Crystal	Space group	System	Functional	Result
CuK₃Cs₂Sb₂	R3̄m, #166	-	r²SCAN+rVV10	electron effective mass in the ab plane 0.29 m_e; m_e*[001] 0.20 m_e
(101̄0) VCaGe₃ surface	P6₃/mmc, #194	21.3 Å thick layer	HISS	work function 4.06 eV
B₃N₂P	C222, #21	at a pressure of 3 GPa	r2SCAN meta-GGA	lowest ω_opt(Γ) (< 0 if imaginary) 373.4 cm^-1; isotropic average of the lattice thermal conductivity tensor at room temperature 95.33 W/(m K); κ_l,avg (300 K, no isotope scattering) 101.5 W/(m K)
CrAl2	Cmcm	-	r2SCAN meta-GGA	optical dielectric constant (real part, 633 nm) 7.3; optical dielectric constant (imaginary part, 633 nm) 23
Ag4AuF	P4/mmm	-	r2SCAN meta-GGA	shear elastic modulus 13.8 GPa; modulus of elasticity in tension 39.6 GPa; Poisson's ratio σ 0.44; density 11.2 g cm⁻³; K 110 GPa; universal anisotropy index (5G_V/G_R + K_V/K_R − 6) 4.1
BaMgBiF	P4/nmm	(100) surface, ending in BaMgBiF over BaMgBiF, from the bulk band edges	HSE06 hybrid DFT	CBM depth below vacuum 2.20 eV
TiSi₂/Ge (001)	-	-	r2SCAN meta-GGA	interfacial energy σ 1.27 J/m2
majindeite (Mo₃Mg₂O₈)	-	O-site vacancy (V_{O}), Wyckoff 6c, x = 0.49, y = 0.51, z = 0.58, in the chemical potential limit that most favors the defect	r²SCAN with HSE06 band edges	E_form (E_F at midgap) 2.58 eV